Simulation summary

Q: What does r2SCAN give for rhombohedral Sc-Pt-Ni-In compound Sc4PtNi2In (R-3m, no. 166)?
A: The bulk elastic modulus is 110 GPa.

Q: What does r2SCAN give for rhombohedral Hf-Ir-In compound Hf2Ir3In2 (R-3m, no. 166)?
A: The bulk elastic modulus is 169 GPa.

Q: What does r2SCAN give for tetragonal yttrium scandium indium nitride (YSc2InN) (P4/mmm, no. 123)?
A: The bulk elastic modulus is 104 GPa.

Task: estimate the r2SCAN result for TaAl28 (I-43m).
Answer: bulk elastic modulus 92 GPa

Q: What does r2SCAN give for tetragonal tantalum selenide (Ta5Se4) (I4/m, no. 87)?
A: The bulk elastic modulus is 142 GPa.

Task: estimate the r2SCAN result for hexagonal niobium vanadium germanide (Nb2V3Ge) (P63/mmc, no. 194).
Answer: bulk elastic modulus 191 GPa

Task: estimate the PBEsol result for cubic iron cobalt aluminum oxide (FeCoAl4O8) (F-43m, no. 216) (remark: not the ground state).
Answer: bulk elastic modulus 204 GPa

Task: estimate the r²SCAN+rVV10 result for Sr2AuBi (Fm-3m).
Answer: bulk elastic modulus 41 GPa

Q: What does rVV10 give for monoclinic ordered GaInTe2.5Se0.5 (Cm, no. 8)?
A: The bulk elastic modulus is 30 GPa.

Task: estimate the r2SCAN result for cubic Hf4BN3 (Pm-3m, no. 221).
Answer: bulk elastic modulus 251 GPa

Q: What does r2SCAN give for trigonal SrAl2Ge2O8 (P-3, no. 147)?
A: The bulk elastic modulus is 91 GPa.

Q: What does r²SCAN+rVV10 give for Th(SO4)(TeO3) (P21/c)?
A: The bulk elastic modulus is 57 GPa.